Simulation summary

r²SCAN+rVV10 gives Cs3BiCl6 (space group C2/c, No. 15) a c-axis hole effective mass of 1.9 m_0.
r²SCAN+rVV10 predicts that CdGaAlTeS3 (space group P1, No. 1) has a hole eff. mass (9° from [11−1]) of 0.63 m_0, a hole effective mass at 20° from the normal to the ac plane of 1.3 m_0 and a hole eff. mass (13° from [101]) of 4.6 m_0.
r²SCAN+U predicts that Li2CrO2F (space group P-3m1, No. 164) has a hole eff. mass (ab plane) of 4.7 m_0.
r²SCAN+rVV10 gives C15H9F3O2 (space group P2_1, No. 4) a hole effective mass along [100] of 7.7 m_0 and a mh* along b of 30 m_0.
r2SCAN predicts that Rb2Ba(CO3)2 (space group R-3m, No. 166) has a hole eff. mass (ab plane) of 2.6 m_0 and a c-axis hole effective mass of 20 m_0.
r2SCAN predicts that Ba2SiO4 (space group P2_1/m, No. 11) has a hole eff. mass (2° from [101]) of 5.8 m_0 and a mh* along b of 8.3 m_0.
r²SCAN+U gives Ce2Br5 (space group P2_1/m, No. 11) a hole effective mass at 2 degrees from the crystallographic a direction of 2.6 m_0, a mh* along b of 4.6 m_0 and an effective mass of holes at 2° to the ab-plane normal of 25 m_0.
r2SCAN predicts that RbB3O5 (space group P2_12_12_1, No. 19) has a hole effective mass along [100] of 8.7 m_0, a c-axis hole effective mass of 14 m_0 and a mh* along b of 23 m_0.
r²SCAN+rVV10 predicts that Os2NBr8 (space group C2/m, No. 12) has a mh* along b of 0.49 m_0, an effective mass of holes at 12° to the ab-plane normal of 3.0 m_0 and a hole effective mass at 12 degrees from the crystallographic a direction of 13 m_0.
r2SCAN predicts that Sr2AgMoO6 (space group P2_1/c, No. 14) has a hole effective mass along [100] of 1.5 m_0, a mh* along b of 1.7 m_0 and a hole effective mass perpendicular to the ab plane of 5.5 m_0.
r²SCAN+U gives YMnO3 (space group P2_1/m, No. 11) a mh* (10° from a*) of 5.5 m_0, a mh* along b of 7.1 m_0 and a mh* (10° from c) of 10 m_0.
r²SCAN+U gives LiMnO2 (space group Pmmn, No. 59) a mh* along b of 0.42 m_0, a hole effective mass along [100] of 2.3 m_0 and a c-axis hole effective mass of 50 m_0.
r²SCAN+rVV10 gives Ca4SbTe2I (space group I4/mmm, No. 139) a hole eff. mass (ab plane) of 1.3 m_0 and a c-axis hole effective mass of 0.34 m_0.
r2SCAN predicts that AgScP2O7 (space group P21/c) has a mh* (14° from c) of 19 m_0, a mh* along b of 29 m_0 and a mh* (14° from a*) of 49 m_0.
r2SCAN gives Cs2BrClF8 (space group Immm) a hole effective mass along [100] of 5.3 m_0, a mh* along b of 10 m_0 and a c-axis hole effective mass of 50 m_0.
r2SCAN gives CaCuScSeS2 (space group Cmcm, No. 63) a hole effective mass along [100] of 0.43 m_0, a c-axis hole effective mass of 0.88 m_0 and a mh* along b of 9.3 m_0.
r2SCAN gives Ca2GdBiO6 (space group R3, No. 146) a hole eff. mass (ab plane) of 5.0 m_0 and a c-axis hole effective mass of 5.9 m_0.
r²SCAN+rVV10 predicts that C8H18Cl2Cu2S2 (space group P2_1/c, No. 14) has a mh* along b of 2.9 m_0, a mh* (11° from c) of 5.2 m_0 and a mh* (11° from a*) of 6.1 m_0.
r2SCAN gives Zn2SiO4 phase IV a hole effective mass along [100] of 3.5 m_0, a mh* along b of 5.0 m_0 and a c-axis hole effective mass of 11 m_0.
r2SCAN predicts that PbSbO2Cl (space group Cmcm, No. 63) has a mh* along b of 0.79 m_0, a c-axis hole effective mass of 3.2 m_0 and a hole effective mass along [100] of 4.9 m_0.
r2SCAN gives Sr3AcRhO6 (space group R-3c, No. 167) a hole eff. mass (ab plane) of 4.7 m_0 and a c-axis hole effective mass of 2.3 m_0.
r²SCAN+rVV10 predicts that Cd2SbBr (space group I-42d, No. 122) has a hole eff. mass (ab plane) of 3.6 m_0 and a c-axis hole effective mass of 1.5 m_0.
r2SCAN predicts that SrCd4O5 (space group I4/m, No. 87) has a hole eff. mass (ab plane) of 1.9 m_0 and a c-axis hole effective mass of 1.9 m_0.
r²SCAN+rVV10 gives CsK2At3 (space group P-3m1, No. 164) a hole eff. mass (ab plane) of 2.4 m_0 and a c-axis hole effective mass of 2.4 m_0.
r2SCAN predicts that RbHg2InF8 (space group P-1, No. 2) has a hole eff. mass (21° from [1−10]) of 1.1 m_0, a hole eff. mass (9° from [01−1]) of 4.3 m_0 and a hole eff. mass (12° from [110]) of 7.5 m_0.
r²SCAN+U+rVV10 predicts that Rb2HgFeBr6 (space group C2/m, No. 12) has an effective mass of holes at 6° to the ab-plane normal of 0.59 m_0, a hole effective mass at 6 degrees from the crystallographic a direction of 1.2 m_0 and a mh* along b of 13 m_0.
r²SCAN+rVV10 gives C24H22O12P4Rb2 (space group P-1, No. 2) a mh* (21° from a*) of 6.1 m_0 and a hole eff. mass (17° from [1−10]) of 26 m_0.
r²SCAN+rVV10 gives C16H15BrCl3NO2 (space group P-1, No. 2) a hole eff. mass (20° from [01−1]) of 26 m_0 and a hole eff. mass (9° from [1−1−1]) of 39 m_0.
r2SCAN gives KGeH3 (space group Pnma, No. 62) a c-axis hole effective mass of 0.97 m_0, a mh* along b of 2.7 m_0 and a hole effective mass along [100] of 21 m_0.
r2SCAN predicts that MgTiMoO6 (space group P42nm) has a hole eff. mass (ab plane) of 1.9 m_0 and a c-axis hole effective mass of 2.9 m_0.
r²SCAN+U predicts that FeV3Sb2(PO4)6 (space group P1) has a hole effective mass at 3° from the normal to the ac plane of 4.5 m_0.
r²SCAN+rVV10 predicts that C14H13BClF2N3O (space group P-1, No. 2) has a mh* (5° from c) of 1.4 m_0, a mh* (3° from a*) of 4.9 m_0 and a hole effective mass at 6° from the normal to the ac plane of 13 m_0.